Calculated properties

Fe2NiB2 (space group P4/mbm) by DFT (r2SCAN) (remark: doubtful) => orbital magnetic moment of the most magnetic element 0.043 Bohr magnetons